| crystal | symmetry | case | functional | remark | result |
|---|---|---|---|---|---|
| scheelite-type CaWO4 | - | p-type transport | HSE06 + spin-orbit coupling | - | thermopower at 300 K for a doping level of 1e+18 cm⁻³ 696 μV/K; thermopower at 300 K for a doping level of 1e+19 cm⁻³ 499 μV/K; thermopower at 300 K for a doping level of 1e+20 cm⁻³ 310 μV/K; thermopower at 300 K for a doping level of 1e+21 cm⁻³ 159 μV/K |
| C8H8Cl2N4Zn | Ccce | negative charge carriers (e⁻) | r²SCAN + spin-orbit coupling | - | thermopower at 300 K for a doping level of 1e+18 cm⁻³ -660 μV/K; thermopower at 300 K for a doping level of 1e+19 cm⁻³ -462 μV/K; thermopower at 300 K for a doping level of 1e+20 cm⁻³ -268 μV/K; thermopower at 300 K for a doping level of 1e+21 cm⁻³ -99 μV/K |
| Se3 Sn1 Sr2 | Immm | negative charge carriers (e⁻) | HSE06 + spin-orbit coupling | - | thermopower at 300 K for a doping level of 1e+18 cm⁻³ -496 μV/K; thermopower at 300 K for a doping level of 1e+19 cm⁻³ -301 μV/K; thermopower at 300 K for a doping level of 1e+20 cm⁻³ -123 μV/K; thermopower at 300 K for a doping level of 1e+21 cm⁻³ -34 μV/K |
| Ca10 O24 P6 Se1 | P-3 | negative charge carriers (e⁻) | r²SCAN + spin-orbit coupling | - | thermopower at 300 K for a doping level of 1e+18 cm⁻³ -485 μV/K; thermopower at 300 K for a doping level of 1e+19 cm⁻³ -291 μV/K; thermopower at 300 K for a doping level of 1e+20 cm⁻³ -124 μV/K; thermopower at 300 K for a doping level of 1e+21 cm⁻³ -30 μV/K |
| Cu1 Mg1 P1 | Pnma | negative charge carriers (e⁻) | r²SCAN + spin-orbit coupling | The undoped crystal's own electrons and holes change the coefficient by 10 μV/K or more up to 10¹⁸ per cm³ at 300 K, up to 10¹⁹ at 600 K and up to 10²⁰ at 900 K, and the second set's often at heavier doping and lower temperature too. Those values hang on the gap, and on giving electrons and holes the same relaxation time. r2SCAN usually makes a gap too narrow. HSE06 gives these bands a gap of 0.50 eV | thermopower at 300 K for a doping level of 1e+18 cm⁻³ -340 μV/K; thermopower at 300 K for a doping level of 1e+19 cm⁻³ -225 μV/K; thermopower at 300 K for a doping level of 1e+20 cm⁻³ -75 μV/K |
| Ho1 S2 Tl1 | R-3m | negative charge carriers (e⁻) | r²SCAN + spin-orbit coupling | - | thermopower at 300 K for a doping level of 1e+18 cm⁻³ -611 μV/K; thermopower at 300 K for a doping level of 1e+19 cm⁻³ -413 μV/K; thermopower at 300 K for a doping level of 1e+20 cm⁻³ -219 μV/K; thermopower at 300 K for a doping level of 1e+21 cm⁻³ -65 μV/K |
| Hf1 O6 Pt1 Sr2 | C2/m | p-type transport | r²SCAN + spin-orbit coupling | - | thermopower at 300 K for a doping level of 1e+18 cm⁻³ 740 μV/K; thermopower at 300 K for a doping level of 1e+19 cm⁻³ 542 μV/K; thermopower at 300 K for a doping level of 1e+20 cm⁻³ 345 μV/K; thermopower at 300 K for a doping level of 1e+21 cm⁻³ 158 μV/K |
| quartz-type BAsO4 | P3121 | electrons | HSE06 + spin-orbit coupling | - | thermopower at 300 K for a doping level of 1e+18 cm⁻³ -429 μV/K; thermopower at 300 K for a doping level of 1e+19 cm⁻³ -236 μV/K; thermopower at 300 K for a doping level of 1e+20 cm⁻³ -82 μV/K |
| CdAl4O7 | C2/c | electrons | r²SCAN + spin-orbit coupling | - | thermopower at 300 K for a doping level of 1e+18 cm⁻³ -382 μV/K; thermopower at 300 K for a doping level of 1e+19 cm⁻³ -194 μV/K; thermopower at 300 K for a doping level of 1e+20 cm⁻³ -59 μV/K |
| Ga1 Sn1 Sr1 | P63/mmc | p-type transport | r²SCAN + spin-orbit coupling | The undoped crystal's own electrons and holes change the coefficient by 10 μV/K or more up to 10²¹ per cm³ at 300 K, up to 10²¹ at 600 K and up to 10²¹ at 900 K, and the second set's often at heavier doping and lower temperature too. Those values, of which some even have their sign reversed, hang on the overlap, and on giving electrons and holes the same relaxation time. r2SCAN can close a real gap. HSE06 gives these bands no gap | thermopower at 300 K for a doping level of 1e+18 cm⁻³ -10 μV/K; thermopower at 300 K for a doping level of 1e+19 cm⁻³ -10 μV/K; thermopower at 300 K for a doping level of 1e+20 cm⁻³ -10 μV/K; thermopower at 300 K for a doping level of 1e+21 cm⁻³ 0 μV/K |
| monazite-type CaSeO4 | - | negative charge carriers (e⁻) | r²SCAN + spin-orbit coupling | - | thermopower at 300 K for a doping level of 1e+18 cm⁻³ -418 μV/K; thermopower at 300 K for a doping level of 1e+19 cm⁻³ -226 μV/K; thermopower at 300 K for a doping level of 1e+20 cm⁻³ -77 μV/K |
| LiCuO | I4/mmm | holes | HSE06 + spin-orbit coupling | - | thermopower at 300 K for a doping level of 1e+18 cm⁻³ 583 μV/K; thermopower at 300 K for a doping level of 1e+19 cm⁻³ 386 μV/K; thermopower at 300 K for a doping level of 1e+20 cm⁻³ 200 μV/K; thermopower at 300 K for a doping level of 1e+21 cm⁻³ 65 μV/K |
| Ba3 Ge1 S5 | Pnma | negative charge carriers (e⁻) | HSE06 + spin-orbit coupling | - | thermopower at 300 K for a doping level of 1e+18 cm⁻³ -540 μV/K; thermopower at 300 K for a doping level of 1e+19 cm⁻³ -344 μV/K; thermopower at 300 K for a doping level of 1e+20 cm⁻³ -164 μV/K; thermopower at 300 K for a doping level of 1e+21 cm⁻³ -38 μV/K |
| Cd2ZnSe2S | Cmc21 | holes | r²SCAN + spin-orbit coupling | - | thermopower at 300 K for a doping level of 1e+18 cm⁻³ 480 μV/K; thermopower at 300 K for a doping level of 1e+19 cm⁻³ 291 μV/K; thermopower at 300 K for a doping level of 1e+20 cm⁻³ 142 μV/K; thermopower at 300 K for a doping level of 1e+21 cm⁻³ 50 μV/K |
| Ba2 Sn1 Te3 | C2/c | negative charge carriers (e⁻) | HSE06 + spin-orbit coupling | - | thermopower at 300 K for a doping level of 1e+18 cm⁻³ -524 μV/K; thermopower at 300 K for a doping level of 1e+19 cm⁻³ -328 μV/K; thermopower at 300 K for a doping level of 1e+20 cm⁻³ -147 μV/K; thermopower at 300 K for a doping level of 1e+21 cm⁻³ -45 μV/K |
| scheelite-type AgTcO4 | - | negative charge carriers (e⁻) | HSE06 + spin-orbit coupling | - | thermopower at 300 K for a doping level of 1e+18 cm⁻³ -589 μV/K; thermopower at 300 K for a doping level of 1e+19 cm⁻³ -392 μV/K; thermopower at 300 K for a doping level of 1e+20 cm⁻³ -204 μV/K; thermopower at 300 K for a doping level of 1e+21 cm⁻³ -53 μV/K |
| Cd2 P2 Sr1 | P-3m1 | p-type transport | HSE06 + spin-orbit coupling | - | thermopower at 300 K for a doping level of 1e+18 cm⁻³ 456 μV/K; thermopower at 300 K for a doping level of 1e+19 cm⁻³ 272 μV/K; thermopower at 300 K for a doping level of 1e+20 cm⁻³ 126 μV/K; thermopower at 300 K for a doping level of 1e+21 cm⁻³ 35 μV/K |
| Ca1 Ge2 Ir2 | I4/mmm | p-type transport | r²SCAN + spin-orbit coupling | The undoped crystal's own electrons and holes change the coefficient by 10 μV/K or more up to 10²¹ per cm³ at 300 K, up to 10²¹ at 600 K and up to 10²¹ at 900 K, and the second set's often at heavier doping and lower temperature too. Those values, of which some even have their sign reversed, hang on the overlap, and on giving electrons and holes the same relaxation time | thermopower at 300 K for a doping level of 1e+18 cm⁻³ -1 μV/K; thermopower at 300 K for a doping level of 1e+19 cm⁻³ -1 μV/K; thermopower at 300 K for a doping level of 1e+20 cm⁻³ -1 μV/K; thermopower at 300 K for a doping level of 1e+21 cm⁻³ -1 μV/K |
| 6H-perovskite Ba3ZnSb2O9 | - | negative charge carriers (e⁻) | r²SCAN + spin-orbit coupling | - | thermopower at 300 K for a doping level of 1e+18 cm⁻³ -350 μV/K; thermopower at 300 K for a doping level of 1e+19 cm⁻³ -164 μV/K; thermopower at 300 K for a doping level of 1e+20 cm⁻³ -51 μV/K |
| GeB3 | Imma | holes | r²SCAN + spin-orbit coupling | - | thermopower at 300 K for a doping level of 1e+18 cm⁻³ 626 μV/K; thermopower at 300 K for a doping level of 1e+19 cm⁻³ 429 μV/K; thermopower at 300 K for a doping level of 1e+20 cm⁻³ 246 μV/K; thermopower at 300 K for a doping level of 1e+21 cm⁻³ 109 μV/K |
| C8H6Br2HgN4 | P21/c | holes | r²SCAN + spin-orbit coupling | - | thermopower at 300 K for a doping level of 1e+18 cm⁻³ 560 μV/K; thermopower at 300 K for a doping level of 1e+19 cm⁻³ 364 μV/K; thermopower at 300 K for a doping level of 1e+20 cm⁻³ 189 μV/K; thermopower at 300 K for a doping level of 1e+21 cm⁻³ 91 μV/K |
| Au1 Ba1 Se2 Te1 Y1 | Cmcm | p-type transport | HSE06 + spin-orbit coupling | - | thermopower at 300 K for a doping level of 1e+18 cm⁻³ 455 μV/K; thermopower at 300 K for a doping level of 1e+19 cm⁻³ 263 μV/K; thermopower at 300 K for a doping level of 1e+20 cm⁻³ 103 μV/K |
| Bi2S3 | R-3m | holes | HSE06 + spin-orbit coupling | - | thermopower at 300 K for a doping level of 1e+18 cm⁻³ 454 μV/K; thermopower at 300 K for a doping level of 1e+19 cm⁻³ 271 μV/K; thermopower at 300 K for a doping level of 1e+20 cm⁻³ 170 μV/K; thermopower at 300 K for a doping level of 1e+21 cm⁻³ 70 μV/K |
| CuPt-ordered In2AsP | R3m | holes | r²SCAN + spin-orbit coupling | The undoped crystal's own electrons and holes change the coefficient by 10 μV/K or more up to 10¹⁸ per cm³ at 600 K and up to 10¹⁹ at 900 K, and the second set's often at heavier doping and lower temperature too. Those values, of which some even have their sign reversed, hang on the gap, and on giving electrons and holes the same relaxation time. r2SCAN usually makes a gap too narrow. HSE06 gives these bands a gap of 0.74 eV | thermopower at 300 K for a doping level of 1e+18 cm⁻³ 405 μV/K; thermopower at 300 K for a doping level of 1e+19 cm⁻³ 231 μV/K; thermopower at 300 K for a doping level of 1e+20 cm⁻³ 109 μV/K; thermopower at 300 K for a doping level of 1e+21 cm⁻³ 43 μV/K |
| stibioclaudetite (SbAsO3) | - | p-type transport | r²SCAN + spin-orbit coupling | - | thermopower at 300 K for a doping level of 1e+18 cm⁻³ 715 μV/K; thermopower at 300 K for a doping level of 1e+19 cm⁻³ 516 μV/K; thermopower at 300 K for a doping level of 1e+20 cm⁻³ 319 μV/K; thermopower at 300 K for a doping level of 1e+21 cm⁻³ 130 μV/K |
| Cu1 H1 | P63mc | p-type transport | r²SCAN + spin-orbit coupling | The undoped crystal's own electrons and holes change the coefficient by 10 μV/K or more up to 10¹⁸ per cm³ at 600 K and up to 10¹⁹ at 900 K, and the second set's often at heavier doping and lower temperature too. Those values hang on the gap, and on giving electrons and holes the same relaxation time. r2SCAN usually makes a gap too narrow. HSE06 gives these bands a gap of 1.46 eV | thermopower at 300 K for a doping level of 1e+18 cm⁻³ 538 μV/K; thermopower at 300 K for a doping level of 1e+19 cm⁻³ 343 μV/K; thermopower at 300 K for a doping level of 1e+20 cm⁻³ 172 μV/K; thermopower at 300 K for a doping level of 1e+21 cm⁻³ 62 μV/K |
| Al1 O4 Ta1 | Pbcn | p-type transport | HSE06 + spin-orbit coupling | - | thermopower at 300 K for a doping level of 1e+18 cm⁻³ 664 μV/K; thermopower at 300 K for a doping level of 1e+19 cm⁻³ 466 μV/K; thermopower at 300 K for a doping level of 1e+20 cm⁻³ 271 μV/K; thermopower at 300 K for a doping level of 1e+21 cm⁻³ 105 μV/K |
| cubic Zn3N2 | - | negative charge carriers (e⁻) | r²SCAN + spin-orbit coupling | The undoped crystal's own electrons and holes change the coefficient by 10 μV/K or more up to 10¹⁸ per cm³ at 600 K and up to 10¹⁹ at 900 K, and the second set's often at heavier doping and lower temperature too. Those values hang on the gap, and on giving electrons and holes the same relaxation time. r2SCAN usually makes a gap too narrow. HSE06 gives these bands a gap of 0.93 eV | thermopower at 300 K for a doping level of 1e+18 cm⁻³ -100 μV/K; thermopower at 300 K for a doping level of 1e+19 cm⁻³ -43 μV/K |
| inverse perovskite Sr3PbO | - | p-type transport | r²SCAN + spin-orbit coupling | The undoped crystal's own electrons and holes change the coefficient by 10 μV/K or more up to 10¹⁹ per cm³ at 300 K, up to 10¹⁹ at 600 K and up to 10²⁰ at 900 K, and the second set's often at heavier doping and lower temperature too. Those values hang on the gap, and on giving electrons and holes the same relaxation time. r2SCAN usually makes a gap too narrow. HSE06 gives these bands a gap of 0.02 eV | thermopower at 300 K for a doping level of 1e+18 cm⁻³ 67 μV/K; thermopower at 300 K for a doping level of 1e+19 cm⁻³ 140 μV/K; thermopower at 300 K for a doping level of 1e+20 cm⁻³ 42 μV/K |
| calcite (CaCO3) | - | negative charge carriers (e⁻) | HSE06 + spin-orbit coupling | - | thermopower at 300 K for a doping level of 1e+18 cm⁻³ -624 μV/K; thermopower at 300 K for a doping level of 1e+19 cm⁻³ -426 μV/K; thermopower at 300 K for a doping level of 1e+20 cm⁻³ -236 μV/K; thermopower at 300 K for a doping level of 1e+21 cm⁻³ -101 μV/K |
| O8 Sr2 Ti3 | C2/m | p-type transport | r²SCAN + spin-orbit coupling | - | thermopower at 300 K for a doping level of 1e+18 cm⁻³ 692 μV/K; thermopower at 300 K for a doping level of 1e+19 cm⁻³ 494 μV/K; thermopower at 300 K for a doping level of 1e+20 cm⁻³ 297 μV/K; thermopower at 300 K for a doping level of 1e+21 cm⁻³ 118 μV/K |
| Sb2O3 | Pccn | holes | r²SCAN + spin-orbit coupling | - | thermopower at 300 K for a doping level of 1e+18 cm⁻³ 511 μV/K; thermopower at 300 K for a doping level of 1e+19 cm⁻³ 316 μV/K; thermopower at 300 K for a doping level of 1e+20 cm⁻³ 142 μV/K; thermopower at 300 K for a doping level of 1e+21 cm⁻³ 60 μV/K |